With HSE06 with spin–orbit coupling, we obtain for positive charge carriers (holes) in YNbPt2Sn2 in Pmn21, #31 a highest power factor over relaxation time (300 K) of 6.6 ×10¹⁰ W/(m K² s), a highest power factor over relaxation time (600 K) of 13 ×10¹⁰ W/(m K² s) and a highest power factor over relaxation time (900 K) of 20 ×10¹⁰ W/(m K² s).
Calculations on positive charge carriers (holes) in Bi3AlO6 in Cmc21, #36 with HSE06 with spin–orbit coupling yield a highest power factor over relaxation time (300 K) of 16 ×10¹⁰ W/(m K² s), a highest power factor over relaxation time (600 K) of 26 ×10¹⁰ W/(m K² s) and a highest power factor over relaxation time (900 K) of 29 ×10¹⁰ W/(m K² s).
Calculations on holes in KAgF4 in I4/mcm with HSE06 with spin–orbit coupling yield a highest power factor over relaxation time (300 K) of 13 ×10¹⁰ W/(m K² s), a highest power factor over relaxation time (600 K) of 20 ×10¹⁰ W/(m K² s) and a highest power factor over relaxation time (900 K) of 19 ×10¹⁰ W/(m K² s).
Calculations on CB electrons in BaMgBiF in P4/nmm, #129 with HSE06 with spin–orbit coupling yield a highest power factor over relaxation time (300 K) of 5.9 ×10¹⁰ W/(m K² s), a highest power factor over relaxation time (600 K) of 21 ×10¹⁰ W/(m K² s) and a highest power factor over relaxation time (900 K) of 42 ×10¹⁰ W/(m K² s).
With r2SCAN with spin–orbit coupling, we obtain for electrons in Zn2PtO4 in P4322 a highest power factor over relaxation time (300 K) of 11 ×10¹⁰ W/(m K² s), a highest power factor over relaxation time (600 K) of 23 ×10¹⁰ W/(m K² s) and a highest power factor over relaxation time (900 K) of 31 ×10¹⁰ W/(m K² s).
Calculations on positive charge carriers (holes) in chalcopyrite cadmium tin diarsenide with r2SCAN with spin–orbit coupling (remark: The undoped crystal's own electrons and holes change the coefficient by 10 μV/K or more up to 10¹⁹ per cm³ at 300 K, up to 10¹⁹ at 600 K and up to 10²⁰ at 900 K, and the second set's often at heavier doping and lower temperature too. Those values, of which some even have their sign reversed, hang on the gap, and on giving electrons and holes the same relaxation time. r2SCAN usually makes a gap too narrow. HSE06 gives these bands a gap of 0.25 eV) yield a highest power factor over relaxation time (300 K) of 8.1 ×10¹⁰ W/(m K² s), a highest power factor over relaxation time (600 K) of 29 ×10¹⁰ W/(m K² s) and a highest power factor over relaxation time (900 K) of 54 ×10¹⁰ W/(m K² s).
With HSE06 with spin–orbit coupling, we obtain for electrons in dolomite CaMg(CO3)2 in R-3 a highest power factor over relaxation time (300 K) of 6.8 ×10¹⁰ W/(m K² s), a highest power factor over relaxation time (600 K) of 20 ×10¹⁰ W/(m K² s) and a highest power factor over relaxation time (900 K) of 31 ×10¹⁰ W/(m K² s).
Calculations on electrons in Ta2Rh2GaSb in I-42d with HSE06 with spin–orbit coupling yield a highest power factor over relaxation time (300 K) of 7.1 ×10¹⁰ W/(m K² s), a highest power factor over relaxation time (600 K) of 18 ×10¹⁰ W/(m K² s) and a highest power factor over relaxation time (900 K) of 29 ×10¹⁰ W/(m K² s).
Calculations on positive charge carriers (holes) in ordered Hg0.5Zn0.5Se in I-42d, #122 with HSE06 with spin–orbit coupling yield a highest power factor over relaxation time (300 K) of 6.5 ×10¹⁰ W/(m K² s), a highest power factor over relaxation time (600 K) of 24 ×10¹⁰ W/(m K² s) and a highest power factor over relaxation time (900 K) of 49 ×10¹⁰ W/(m K² s).
With HSE06 with spin–orbit coupling, we obtain for CB electrons in alpha-rubidium azide a highest power factor over relaxation time (300 K) of 8.6 ×10¹⁰ W/(m K² s), a highest power factor over relaxation time (600 K) of 30 ×10¹⁰ W/(m K² s) and a highest power factor over relaxation time (900 K) of 50 ×10¹⁰ W/(m K² s).
With r2SCAN with spin–orbit coupling, we obtain for electrons in CdZnSeS in R3m a highest power factor over relaxation time (300 K) of 1.5 ×10¹⁰ W/(m K² s), a highest power factor over relaxation time (600 K) of 4.1 ×10¹⁰ W/(m K² s) and a highest power factor over relaxation time (900 K) of 7.3 ×10¹⁰ W/(m K² s).
With r2SCAN with spin–orbit coupling, we obtain for CB electrons in HfTe5 (hafnium pentatelluride) in Cmcm, #63 (remark: The undoped crystal's own electrons and holes change the coefficient by 10 μV/K or more up to 10¹⁹ per cm³ at 300 K, up to 10²⁰ at 600 K and up to 10²⁰ at 900 K, and the second set's often at heavier doping and lower temperature too. Those values hang on the gap, and on giving electrons and holes the same relaxation time. r2SCAN can close a real gap. HSE06 gives these bands a gap of 0.06 eV) a highest power factor over relaxation time (300 K) of 81 ×10¹⁰ W/(m K² s), a highest power factor over relaxation time (600 K) of 150 ×10¹⁰ W/(m K² s) and a highest power factor over relaxation time (900 K) of 170 ×10¹⁰ W/(m K² s).
With HSE06 with spin–orbit coupling, we obtain for positive charge carriers (holes) in Ag2HgGeS4 in I-42m, #121 a highest power factor over relaxation time (with a coefficient of at least 100 microvolt per K, 300 K) of 20 ×10¹⁰ W/(m K² s).
With DFT-HSE06, we obtain for CB electrons in elpasolite Cs2NaErCl6 a highest power factor over relaxation time (300 K) of 16 ×10¹⁰ W/(m K² s), a highest power factor over relaxation time (600 K) of 37 ×10¹⁰ W/(m K² s) and a highest power factor over relaxation time (900 K) of 49 ×10¹⁰ W/(m K² s).
Calculations on positive charge carriers (holes) in Ba4O3 in P-43m, #215 with r2SCAN with spin–orbit coupling (remark: The undoped crystal's own electrons and holes change the coefficient by 10 μV/K or more up to 10¹⁸ per cm³ at 300 K, up to 10¹⁹ at 600 K and up to 10²⁰ at 900 K, and the second set's often at heavier doping and lower temperature too. Those values, of which some even have their sign reversed, hang on the gap, and on giving electrons and holes the same relaxation time. r2SCAN usually makes a gap too narrow. HSE06 gives these bands a gap of 0.46 eV) yield a highest power factor over relaxation time (with a coefficient of at least 100 microvolt per K, 300 K) of 13 ×10¹⁰ W/(m K² s).
With r2SCAN with spin–orbit coupling, we obtain for positive charge carriers (holes) in TbAuGe in P63mc, #186 (remark: The undoped crystal's own electrons and holes change the coefficient by 10 μV/K or more up to 10²⁰ per cm³ at 300 K, up to 10²⁰ at 600 K and up to 10²⁰ at 900 K, and the second set's often at heavier doping and lower temperature too. Those values, of which some even have their sign reversed, hang on the overlap, and on giving electrons and holes the same relaxation time. r2SCAN can close a real gap. In the DFT code and without spin-orbit coupling, HSE06 gives these bands no gap) a highest power factor over relaxation time (300 K) of 1.4 ×10¹⁰ W/(m K² s), a highest power factor over relaxation time (600 K) of 5.9 ×10¹⁰ W/(m K² s) and a highest power factor over relaxation time (900 K) of 13 ×10¹⁰ W/(m K² s).